{"compound": "C13H12FNO4", "space_group": "P-1", "method": "r2SCAN+rVV10", "C 2p PDOS per atom integrated over occupied states": 2.6, "occupied C 2p band center relative to the valence band maximum [eV]": -5.24, "H 1s PDOS per atom integrated over occupied states": 0.6, "occupied H 1s band center relative to the valence band maximum [eV]": -5.51, "O 2p PDOS per atom integrated over occupied states": 4.5, "occupied O 2p band center relative to the valence band maximum [eV]": -4.12}
{"compound": "monoclinic Sn2Pd4Ba3", "space_group": "C2/m", "method": "r²SCAN", "Ba 5p PDOS per atom integrated over occupied states": 6.0, "occupied Ba 5p band centre relative to EF [eV]": -13.90, "Pd 4d PDOS per atom integrated over occupied states": 9.5, "occupied Pd 4d band centre relative to EF [eV]": -2.77, "Sn 5s PDOS per atom integrated over occupied states": 1.6, "occupied Sn 5s band centre relative to EF [eV]": -7.40}